Computed values

1. Sn2NiSc (Cmcm): DFT (r2SCAN) bare intraband plasma frequency ħω_p 3.70 eV, minimum principal-axis bare plasma energy ħω_p,min 2.90 eV, lowest volume plasmon energy Ep 14.55 eV, percentage of solar radiation absorbed by an opaque slab 46 %, T_vis of a 10 nm film 22 %, width of the energy range where the principal components of Re ε differ in sign 0.00 eV